First-principles data

formula & space group & case & method & result \\
\hline
Co3 Ga1 & No. 63 & same cell size and shape as Co$_3$Si & PBEsol+DMFT & electronic heat capacity coefficient γ 65.52 mJ/(mol K²) \\
Ni$_2$In in which gold replaces 5 of 16 nickel atoms & - & - & DFT (r2SCAN) & volume change on forming from the elements -13.2 %; heat of formation -0.0886 eV/atom; energy above competing phases 0.073 eV/atom \\
barium triselenide (BaSe3) & No. 63 & - & DFT (r2SCAN) & lowest optical phonon at the zone centre (negative if imaginary) 46.52 cm⁻¹; mean linear thermal expansion coefficient at 300 K 23.75 10⁻⁶/K; mean Grüneisen parameter at 300 K 1.203; heat capacity at constant pressure at 300 K 98.96 J/(mol K); entropy at 298.15 K 184.04 J/(mol K) \\
Co6Ge5Al & Cmmm & - & PBEsol+DMFT & electronic heat capacity coefficient γ 66.88 mJ/(mol K²) \\
Ir1 La1 Pd1 Si2 & No. 119 & - & DFT (r2SCAN) & energy above hull 72 meV/atom; cohesive energy 5.87 eV/atom; states at Fermi level 0.71 per eV per atom; unenhanced Sommerfeld coefficient 8.35 mJ/(mol K²); density 9.16 g/cm³; formation energy with spin-orbit coupling -0.969 eV/atom \\
Ac1 O2 Se1 Y1 & No. 99 & - & DFT (r2SCAN) & vibrational entropy (50 K) 16.0 J/(mol K); vibrational entropy (100 K) 48.0 J/(mol K); vibrational entropy (200 K) 103.5 J/(mol K); vibrational entropy (298 K) 144.5 J/(mol K); vibrational entropy (600 K) 225.5 J/(mol K); vibrational entropy (1000 K) 288.0 J/(mol K) \\
Ag1 Al2 F8 Na1 & No. 38 & - & r2SCAN, harmonic, at constant volume & harmonic heat capacity at 298 K by r2SCAN 241 J/(mol K) \\
Mg1 O6 Si1 Te1 & No. 163 & - & DFT (r2SCAN) & vibrational entropy (50 K) 3.6 J/(mol K); vibrational entropy (100 K) 18.9 J/(mol K); vibrational entropy (200 K) 66.6 J/(mol K); vibrational entropy (298 K) 117.0 J/(mol K); vibrational entropy (600 K) 240.3 J/(mol K); vibrational entropy (1000 K) 346.5 J/(mol K) \\
B1 Cl1 K4 N2 & No. 14 & - & PET-MAD, harmonic, on a structure that the potential relaxed and DFT didn't & ratio of the lowest phonon gap's upper edge to its lower (1 if there is no gap) by a learned potential 1.07; zero-point energy by a learned potential 51.2 meV per atom; vibrational entropy at 298 K by a learned potential 276.8 J/(mol K) \\
Pd3 Rh1 Sb2 & No. 72 & - & DFT (r2SCAN) & energy above hull 38 meV/atom; cohesive energy 4.23 eV/atom; states at Fermi level 0.43 per eV per atom; unenhanced Sommerfeld coefficient 6.12 mJ/(mol K²); density 10.38 g/cm³; formation energy with spin-orbit coupling -0.419 eV/atom \\
clinoenstatite-type magnesium metagermanate (MgGeO3) & - & - & r2SCAN, quasi-harmonic to first order, at constant pressure, with the electrons' part, if any & heat capacity at constant pressure at 300 K by r2SCAN 90.0 J/(mol K) \\
Al1 Co5 & No. 189 & (10-10)-oriented surface, 7.4 Å thick layer & PBEsol+DMFT & electronic heat capacity coefficient γ 127.44 mJ/(mol K²) \\
Au1 Nb1 & No. 67 & (1 0 0)-oriented surface, 3.6 Å thick layer & PBEsol+DMFT & electronic heat capacity coefficient γ 5.598 mJ/(mol K²) \\
Au2 Ba3 Ge4 Pd2 & No. 71 & - & DFT (r2SCAN) & energy above hull 24 meV/atom; cohesive energy 4.05 eV/atom; states at Fermi level 0.69 per eV per atom; unenhanced Sommerfeld coefficient 17.8 mJ/(mol K²); density 7.96 g/cm³; formation energy with spin-orbit coupling -0.720 eV/atom \\
Ag5 Au6 Mn1 & No. 71 & - & DFT (r2SCAN) & energy above hull 16 meV/atom; cohesive energy 3.29 eV/atom; states at Fermi level 0.30 per eV per atom; unenhanced Sommerfeld coefficient 8.4 mJ/(mol K²); density 14.26 g/cm³; formation energy with spin-orbit coupling -0.116 eV/atom \\
ordered Ta$_{0.5}$Nb$_{0.5}$Mo & No. 123 & - & PET-OMAD-S (machine-learned potential) & lowest optical phonon at the zone centre (negative if imaginary) 110.6 cm⁻¹; mean linear thermal expansion coefficient at 300 K 6.827 10⁻⁶/K; thermal expansion coefficient across the c axis at 300 K 6.865 10⁻⁶/K; thermal expansion coefficient along the c axis at 300 K 6.750 10⁻⁶/K; mean Grüneisen parameter at 300 K 1.779; heat capacity at constant pressure at 300 K 47.58 J/(mol K) \\